First-principles data

compound & symmetry & functional & result \\
\hline
MgCd2ZnO4 & Imma & r²SCAN & average Mg Bader charge 1.75 e; average Cd Bader charge 1.23 e; average Zn Bader charge 1.32 e; average O Bader charge -1.38 e \\
AuCa$_2$Sr$_2$ & C2/m & r²SCAN & average Sr Bader charge 0.94 e; average Ca Bader charge 0.31 e; average Au Bader charge -2.50 e \\